Simulation summary

monoclinic RhCuSe4 [P2/m, #10] / PBEsol+DMFT / electronic heat capacity coefficient γ 2.580 mJ/(mol K²)
non-crystalline Si54C46 (at.%, density 2.253 g/cm³) / r2SCAN+rVV10 (remark: a learned potential made the glass) / vibrational entropy at 300 K 1.50 k_B per atom / zero-point energy 92.5 meV/atom